Simulation summary

AlHf2N MAX phase by DFT-HSE06 -> free path beyond which half of the heat is carried at 300 K by the Boltzmann equation in HSE06 82.7 nm, share of the heat-carrying phonons' scattering that is by four-phonon collisions at 300 K by the Boltzmann equation in HSE06 7.4 %
Mo2O3 (R-3c, #167) by DFT-HSE06 -> free path beyond which half of the heat is carried at 300 K by the Boltzmann equation in HSE06 15.2 nm, share of the heat-carrying phonons' scattering that is by four-phonon collisions at 300 K by the Boltzmann equation in HSE06 19.4 %, rise in the lattice thermal conductivity in HSE06 at 300 K with one isotope of each element 2.22 %